Simulation summary

1. triclinic C26H26N2O3S in P1, No. 1: r2SCAN+rVV10 shifted to the HSE06 gap long-wavelength refractive index 2.03, ε_∞ 4.11, optical birefringence (λ → ∞) 0.897, birefringence at 589 nm 2.760, E_onset (direct absorption, α = 1/μm) 2.30 eV, calculated absorption onset relative to the band gap 0.06 eV